r2SCAN+rVV10 run on Y6SbTe5 (space group C2/m) finished: interband ε_2 averaged over 800–2500 nm = 3.6
r2SCAN+rVV10 run on Fr2 Pd3 Te4 (space group Fmmm, orthorhombic) finished: effective hole mass parallel to b = 0.55 mₑ, hole effective mass along the a axis = 0.63 mₑ, hole effective mass along the c axis = 5.7 mₑ
r2SCAN+rVV10 run on Cl9 Cs2 K1 Sb2 (space group P-3m1, trigonal) finished: K NQCC (absolute value) = 0.025 MHz, frequency of the uppermost K NQR line = 0.013 MHz, zz component of the Sb electric-field-gradient tensor in its principal axis system = -4.66 ×10²¹ V/m², asymmetry parameter η of the Sb EFG tensor = 0.00, Sb NQCC (absolute value) = 61.2 MHz, frequency of the uppermost Sb NQR line = 18.4 MHz
DFT-r2SCAN run on Au1 Ca5 Pt2 (space group I4/mcm, tetragonal) finished: ratio of absorption cross-section to particle volume for a small sphere suspended in water at wavelengths of 400 to 700 nm = 35 μm²/μm³, ratio of absorption cross-section to particle volume for a small sphere suspended in water at wavelengths of 700 to 1350 nm = 6.7 μm²/μm³
DFT (LDA) run on Al3 Ga2 In1 N6 (space group P3m1, trigonal) finished: computed min. direct gap = 1.358 eV
r2SCAN+rVV10 with HSE06 band edges run on Cd1 Mg2 Te3 (space group Cc, monoclinic), antisite Cd on the Mg sublattice, 4a site at x = 0, y = 0.08, z = 0, growth conditions giving the lowest defect formation energy finished: ΔE_f(q = +2) with the Fermi energy at the VBM = 0.51 eV, ΔE_f(q = 0) with the Fermi energy at the VBM = -0.01 eV
DFT-r2SCAN run on ordered Ba0.1875Sr0.8125 (space group Amm2, orthorhombic) finished: V/N = 57.3 Å³/atom
DFT-PBEsol run on potassium tellurate (K2TeO4) (space group I4/mmm, tetragonal) finished: m_e* = 0.64 mₑ
DFT-r2SCAN run on Ca5 Rh3 (space group P63/mcm, hexagonal) finished: width of the photon-energy range with hyperbolic dispersion = 0.00 eV, interband ε_2 averaged over 800–2500 nm = 30
rSCAN run on Al3 La1 Pd4 (space group C2/m, monoclinic) finished: reflectance at 589 nm = 67.96 %, real refractive index (589 nm) = 1.231, imaginary part of the refractive index at 589 nm = 3.223, real refractive index (193 nm) = 1.477, imaginary part of the refractive index at 193 nm = 1.633
DFT-HSE06 run on Ag2 F7 Sc1 Zn1 (space group Imm2, orthorhombic) finished: electronic part of the relative permittivity (ε_el) = 2.43, index of refraction = 1.56, birefringence Δn = 0.018, reflectivity below the band gap = 0.048, high-frequency polarizability α_∞ = 11.8 Å³ per formula unit
DFT-HSE06 run on K2SrTaNb5Cl18 (space group P1) finished: magnetic moment per atom = 0.00 μB/atom
optB88-vdW run on Cu2 Ir7 La1 Y2 (space group C2/m, monoclinic) finished: N(E) within ~0.4 eV of E_F = 0.721 states/eV per atom
r2SCAN+U run on Co8 O23 Sr8 (space group I4mm, tetragonal), neutral Sr-site vacancy, 8d site (0.25, 0, 0), Sr-rich conditions finished: unrelaxed defect formation energy = 10.06 eV
DFT-r2SCAN run on Ag6 F12 La1 (space group R-3, rhombohedral) finished: in-plane (ab) electron effective mass = 3.4 mₑ, effective electron mass in the c direction = 18 mₑ
r2SCAN+rVV10 run on Cl4 Cs2 F2 Hf1 (space group C2/m, monoclinic) finished: out-of-plane hole effective mass (⊥ ab) = 1.5 mₑ, effective hole mass parallel to b = 1.6 mₑ
r2SCAN+rVV10 run on amorphous Ge25Sb18Se57 (remark: a learned potential made the glass) finished: electronic contribution to the dielectric constant = 9.50, zero-frequency dielectric constant = 19.6
r2SCAN+rVV10 run on Cs1 Cu1 Hf1 S1 Te2 (space group Cmcm, orthorhombic) finished: convex hull distance ΔE_hull = 32 meV/atom, cohesive energy = 4.37 eV per atom, theoretical density = 6.48 g/cm^3, formation energy per atom including spin-orbit coupling = -1.083 eV per atom
DFT-r2SCAN run on Cs3TeF8 (space group I-42m) finished: hole effective mass m_h* in the (001) plane = 12 mₑ, hole effective mass along the c axis = 12 mₑ
r2SCAN+rVV10 run on Ag(111) deposited on antifluorite-structured Li2O(111) (remark: this method failed a lab check: a work of adhesion's change between two substrates) finished: reversible work per unit area to separate the interface into two free surfaces = 0.570 J/m^2, work of adhesion (capped at twice the metal surface energy) = 0.570 J/m^2, contact angle θ = 123 deg
r2SCAN+rVV10 run on CuHgTeCl (space group Pbam) finished: occupation n_5p per Te atom = 4.6, barycentre of the filled part of the Te 5p band referenced to the valence band edge E_v = -3.40 eV, occupation n_3p per Cl atom = 5.7, barycentre of the filled part of the Cl 3p band referenced to the valence band edge E_v = -3.63 eV
r2SCAN+rVV10 run on Mg2 Np1 Se6 Tl3 (space group C2/m, monoclinic) finished: V/N = 26.4 Å³/atom
r2SCAN with HSE06 band edges run on Ag2HgSiS4 (space group I-42m), Si vacancy finished: ZPL (h⁺ capture at q = -1) = 1.06 eV, lattice relaxation energy for hole capture by the -1 charge state = 0.46 eV, peak emission energy E_em for hole capture at charge -1 (if radiative) = 0.59 eV, PL band width W(300 K) for hole capture by the -1 state = 0.37 eV
DFT-r2SCAN run on Cu1 Ga1 Mn1 S3 (space group Cm, monoclinic) finished: splitting between the top valence band and the next same-spin band = 0.24 eV
r2SCAN with HSE06 band edges run on VB on a Ge(100) substrate (remark: this method failed its lab check) finished: electron injection barrier = 0.59 eV, hole injection barrier = 0.06 eV
DFT-r2SCAN run on As2 Ca2 Pd3 (space group C2/m, monoclinic) finished: mean Bader charge on calcium atoms = 1.40 e, mean Bader charge on palladium atoms = -0.48 e, mean Bader charge on arsenic atoms = -0.67 e
DFT-HSE06 run on Ge1 S1 Y1 (space group I4/mmm, tetragonal), Si-for-Ge substitution, 1 out of 10 finished: N(E) within ~0.4 eV of E_F = 0.280 states/eV per atom
r2SCAN+rVV10 run on cubic AlAs(110) on a pyrochlore-type La2Zr2O7(110) substrate finished: work per unit area to separate the interface into two free surfaces = 1.10 J/m^2, closest atomic contact across the interface = 1.78 Å, interface dipole barrier = 1.78 eV
DFT-r2SCAN run on Ga2 Sc2 Y1 (space group P4/mbm, tetragonal) finished: Curie temperature (Tc) = 22 K, magnetic ordering temperature in the mean-field approximation = 39 K, Curie–Weiss temperature = 39 K, magnon energy bandwidth = 336 meV
MACE-MPA-0 (machine-learned potential) run on Ba4 H1 I1 N2 (space group R-3m, rhombohedral) finished: elastic stiffness coefficient c44 = 16.22 GPa, ν_VRH = 0.296, longitudinal wave velocity of the polycrystalline aggregate = 3.360 km s⁻¹, polycrystalline shear wave velocity = 1.807 km s⁻¹, Debye temperature from elastic constants = 196.6 K
DFT-HSE06 run on CaSn0.75V0.25O3 (space group Pnma, orthorhombic), random solid solution finished: computed band-gap energy = 2.85 eV
DFT-HSE06 run on Al1 Cd2 Cu1 Se4 (space group I-4, tetragonal) finished: maximum directional lattice thermal conductivity κ_lat at T = 300 K (BTE with HSE06 force constants) = 4.26 W/(m·K)